triclinic SrRh2(P2O7)2 (P-1, #2); GW (G₀W₀@r2SCAN); calculated least direct gap 4.08 eV; quasiparticle weight at valence top 0.76; quasiparticle weight at conduction bottom 0.77; calculated band gap with spin-orbit coupling 4.02 eV; calculated least direct gap with spin-orbit coupling 4.08 eV
Ca4Ta6O19 (I23); DFT-r2SCAN; field gradient Vzz (Ca) -2.70 ×10²¹ V/m²; field gradient's asymmetry (Ca) 0.00; quadrupole coupling size (Ca) 2.66 MHz; highest NQR line (Ca) 0.570 MHz; field gradient Vzz (Ta) -20.5 ×10²¹ V/m²; field gradient's asymmetry (Ta) 0.90
orthorhombic LaYC4 (Cmmm, #65); DFT-r2SCAN; volume 15.6 Å³ per atom
Pd2AgAl3 (P4/mmm); DFT-r2SCAN; mean Bader basin volume (Pd) 22.3 Å³; mean Bader basin volume (Ag) 21.1 Å³; mean Bader basin volume (Al) 7.7 Å³
trigonal Sr6N3Cl2F (P-3m1, #164); DFT-r2SCAN; distance to the next valence band 0.00 eV
tetragonal Mg6NiPtPd4 (I4/mmm, #139), +1.6% [001] uniaxial strain; MACE-MPA-0 (machine-learned potential) (remark: doubtful: it relaxed to a cell whose proportions differ from the given one's by over 8%); lowest optical phonon at the zone centre (negative if imaginary) 74.21 cm⁻¹
trigonal SrLaAu2P2 (P-3m1, #164); vdW-DF2; density of states within about 0.2 eV of the Fermi level 0.365 states/eV per atom
delta-GeS2 (I41/acd, #142), Al_Ge defect, at the chemical potential limit most favorable to the defect; r2SCAN+rVV10 with HSE06 band edges (remark: further charges may be stable); formation energy with Fermi level at valence band top (charge +1) 1.35 eV; formation energy with Fermi level at valence band top (charge 0) 1.07 eV; formation energy with Fermi level at valence band top (charge -1) 2.08 eV
V3MnO (P4/mmm); DFT-r2SCAN; net magnetic moment 0.44 μB per atom
orthorhombic YScO3 (001)/orthorhombic SrRuO3 (100) interface; r2SCAN+rVV10 (remark: an idealized interface; this method failed its lab check); inverse interface capacitance with frozen ions 2.3 m²/F; added equivalent oxide thickness with frozen ions 0.8 Å
rhombohedral SrAg2Zn9 (R-3m, #166); DFT-r2SCAN; absorption of a small sphere in water (400 to 700 nm) 10 μm²/μm³; absorption of a small sphere in water (700 to 1350 nm) 3.4 μm²/μm³
tetragonal CuZn2AlS4 (I-42m, #121); r2SCAN shifted to the HSE06 gap; refractive index at 589 nm (across c) 2.41; refractive index at 589 nm (along c) 2.40
Fe2Pd7 (P-31m); EAM (force field); lowest optical phonon at the zone centre (negative if imaginary) 76.97 cm⁻¹
rhombohedral Y4Ir2Ag (R-3m, #166); DFT-r2SCAN; volume 23.4 Å³ per atom
orthorhombic ScZr2N2 (Immm, #71); DFT-r2SCAN; quadrupole coupling size (Zr) 22.7 MHz; highest NQR line (Zr) 6.66 MHz; field gradient Vzz (N) -0.60 ×10²¹ V/m²; field gradient's asymmetry (N) 0.28; quadrupole coupling size (N) 0.296 MHz; highest NQR line (N) 0.243 MHz
PrAsO4 (I41/a), (001) surface, slab: large; the study of adsorption in HSE06 (starting from r2SCAN's structures); adsorption energy of H by HSE06 0.904 eV